{"formula": "Sr2ScTaO6", "sg": "R-3", "xc": "SevenNet-l3i5 (machine-learned potential)", "unit cell volume (hexagonal axes) [Å³]": 404.5, "number of formula units Z": 3}